[r²SCAN] ScIrGe (P4/nmm): principal EFG component V_zz at the Sc site = -2.68 ×10²¹ V/m², scandium electric field gradient (EFG) asymmetry parameter = 0.00, modulus of the scandium nuclear quadrupole coupling e²Qq/h = 14.3 MHz, highest-frequency Sc NQR line = 3.05 MHz, principal EFG component V_zz at the Ge site = -5.54 ×10²¹ V/m², germanium electric field gradient (EFG) asymmetry parameter = 0.00
[r2SCAN+rVV10] Ba2Ca2BiAsO (I4mm), at 300 K: lattice contribution to the thermal conductivity parallel to a = 3.4 W/mK, phonon thermal conductivity along b = 3.4 W/mK, κ_lat (c axis) = 1.5 W/mK
[DFT-LDA] SrAg2Te2 (001) surface (C2/c), film 13.5 angstroms in thickness: surface electron affinity χ = 3.8 eV
[PET-OMAD-S (machine-learned potential)] Sc2Te2Se (Cc): bulk modulus K = 55 GPa
[r2SCAN+rVV10] Rb2Pm2US6 (C2/m): average Rb Bader charge = 0.82 e, average Pm Bader charge = 1.95 e, average U Bader charge = 2.14 e, average S Bader charge = -1.28 e
[r2SCAN+rVV10] WMoSe2S2 (P3m1), at 300 K: lattice thermal conductivity κ_L of an individual 100 nm crystallite along the a axis = 30 W/mK, lattice contribution to the thermal conductivity along b within one grain of size 100 nm = 30 W/mK, grain-interior phonon thermal conductivity parallel to c at 100 nm grain size = 0.31 W/mK
[r2SCAN+rVV10 with HSE06 band edges] Cd4Se3S (Pmn21), N(S) defect, growth conditions giving the lowest defect formation energy (remark: further charges may be stable): midgap formation energy = 2.86 eV
[r2SCAN+D3(BJ)] C24H16F4I2N2 (P-1), +2.4% uniaxial strain parallel to [010] (remark: doubtful): electron effective mass = 5.90 m₀
[r2SCAN shifted to the HSE06 gap] LiLa3GeS7 (P63): zero-frequency electronic refractive index = 2.50, high-frequency dielectric constant = 6.24, optical constant n at 589 nm = 2.65, zero-frequency electronic birefringence Δn(0) = 0.004, birefringence at 589 nm = 0.004, Abbe number V_d = 13
[AM05] ZrNbC (P-3m1), at a pressure of 2.5 GPa: density of states within about 0.4 eV of the Fermi energy = 0.738 states/eV per atom
[GGA-PBEsol] Li2Au2SnPbO4 (C2): lowest zone-center optical phonon frequency (negative if imaginary) = -26.84 cm-1
[r2SCAN+SOC] BaZn2PtAu (I4mm): density of states within about 0.2 eV of the Fermi energy = 0.405 states/eV per atom
[r²SCAN] Be3SiAs2Te2 (Cmm2): ρ = 4.62 g/cc, E_hull (compound itself excluded from the hull) = 94 meV atom⁻¹, atomisation energy per atom = 3.58 eV per atom
[r²SCAN] Hf2NbC3 (10-12) surface (P-3m1): vacuum work function = 3.6 eV
[r2SCAN+rVV10] Im-3m Nb(100) on Pmc21 AlInN2(010) [wurtzite (10-10)]: shortest interatomic distance across the interface = 2.07 Å, dipole potential step across the interface = -0.0325 eV
[GGA-PBEsol] Ti3C2 (P-3m1): density of states within about 0.2 eV of the Fermi energy = 0.607 states/eV per atom
[HSE] Hf3Zr2MnGaSb2 (Amm2), ISPIN = 1: theoretical E_g = 0.0 eV
[r²SCAN] NbCo3In2 (P4/mmm): bulk modulus K = 131 GPa
[r2SCAN+U+rVV10] BaCu2MnCl8 (C2/m): energy above the convex hull = 93 meV atom⁻¹, ρ = 3.29 g/cc
[r2SCAN with HSE06 band edges] Zr3O3N2 (Cm), C on N's site, site 2a at 0.09 0 0.18, in the growth that favours it most (remark: further charges may be stable): formation energy at the VBM for charge state +1 = 2.29 eV, formation energy at the VBM for charge state 0 = 3.48 eV, formation energy at the VBM for charge state -1 = 4.76 eV
[r2SCAN+rVV10 with HSE06 band edges] Ag2CdSnSe2S2 (Fmm2), Ce(Cd) defect, growth conditions giving the lowest defect formation energy (remark: further charges may be stable): midgap formation energy = 1.47 eV
[r2SCAN with HSE06 band edges] Na5Pr4Si4O16F (I-4), V(Na) defect, crystallographic site 2a located at 0, 0, 0 (remark: further charges may be stable): ZPL (e⁻ capture at q = 0) = 4.95 eV, d_FC (electron capture, initial charge state 0) = 1.36 eV, mean energy of the phonons coupled to electron capture by a center of charge 0 = 62 meV, S (Huang–Rhys, lower bound) for e⁻ capture at q = 0 = 21.8, classical electron capture barrier for charge state 0 = 2.38 eV, luminescence peak if a centre of charge 0 captures an electron radiatively = 3.60 eV
[r²SCAN] Y5Pt2Bi (I4/mcm): number of electrons in occupied 4d states per Y atom = 2.0, occupied Y 4d band center relative to the Fermi level = -2.05 eV, number of electrons in occupied 5d states per Pt atom = 8.9, occupied Pt 5d band center relative to the Fermi level = -3.65 eV, number of electrons in occupied 6s states per Bi atom = 1.6, occupied Bi 6s band center relative to the Fermi level = -11.38 eV
[HSE] MoRu6Al5 (001) surface (Immm), film 19.0 angstroms in thickness: density of states within about 0.2 eV of the Fermi energy = 0.343 states/eV per atom